With r2SCAN+rVV10, we obtain for TaNb2Se2S4 [#156] a magnetic moment of 0.26 μB/atom.
Calculations on TiPd15Sn4 [#123] with DFT-r2SCAN yield a free-carrier plasma frequency of 2.10 eV, a vF,rms of 3.52 ×10⁵ m/s, a product of resistivity and mean free path of 41.9 ×10⁻¹⁶ Ω m², an ωp,min of 1.55 eV, a largest principal value of ωp of 2.32 eV and a product of bulk resistivity and mean free path (ρ0λ) along the optimal axis of 34.9 ×10⁻¹⁶ Ω m².
Calculations on Sc3ZrC2NHF [#160] with DFT-r2SCAN yield a shear elastic modulus of 107 GPa and a tensile modulus of 260 GPa.
With DFT-PBEsol, we obtain for MgZrSe2 [#194] an atomic volume of 19.8 Å3/atom.